When Sn5Si4C (Imm2) is calculated with GGA-PBEsol, the energy of formation is 0.41 eV per atom.
We ran r2SCAN+U on BaLaMnF7 (Pna2_1, no. 33) and found that its density is 5.27 g/cm³ and its energy above competing phases is 28 meV/atom.